First-principles data

Formula	Symmetry	Functional	Result
H6OsSr2	Fm-3m, #225	r²SCAN	unit cell volume 442.1 Å³; number of formula units Z 4
Ga7N2P2Sb3	R3m, #160	PBEsol	unit-cell volume (hexagonal axes, Z = 3) 875.4 Å³
BCo	Pnma, #62	PBEsol	cell volume (8 atoms) 60.16 Å³
hexagonal CdTe	-	PET-OMat-S (machine-learned potential)	unit cell volume 145.5 Å³; number of formula units Z 2
SC16 AsGa	-	PET-OMAD-S (machine-learned potential)	cell volume 334.3 Å³; number of formula units Z 8
Sr3Li	Fm-3m	PET-OMAD-S (machine-learned potential)	unit cell volume 718.1 Å³; number of atoms in the cell 16
B2 CoGa	-	LAK	conventional cell volume (Z = 1) 24.02 Å³
CaNbO3	Pnma	r²SCAN	cell volume 244.4 Å³; number of formula units Z 4; volume per atom 12.22 Å³